Calculations on hexagonal Ba₃MgO₉Rh₂ (P6₃/mmc, no. 194) with DFT-r2SCAN yield a vibrational contribution to the entropy at 50 K of 30 J/(mol K), a vibrational contribution to the entropy at 100 K of 99 J/(mol K), a vibrational contribution to the entropy at 200 K of 237 J/(mol K), a vibrational contribution to the entropy at 298 K of 348 J/(mol K), a vibrational contribution to the entropy at 600 K of 582 J/(mol K) and a vibrational contribution to the entropy at 1000 K of 766 J/(mol K).
Calculations on tetragonal AgF₅Rb₂ (P4/mmm, no. 123) with DFT-r2SCAN yield a vibrational contribution to the entropy at 50 K of 48.0 J/(mol K), a vibrational contribution to the entropy at 100 K of 117.6 J/(mol K), a vibrational contribution to the entropy at 200 K of 219.2 J/(mol K), a vibrational contribution to the entropy at 298 K of 288.8 J/(mol K), a vibrational contribution to the entropy at 600 K of 420.8 J/(mol K) and a vibrational contribution to the entropy at 1000 K of 521.6 J/(mol K).